DFT results

Crystal	Symmetry	Method	Density of states at the Fermi level [per eV per atom]
Sc$_{4}$YZr	Amm2	DFT (r2SCAN)	1.16
CSi$_{2}$Sr$_{2}$Tc$_{2}$	C2/m	DFT (r2SCAN)	0.57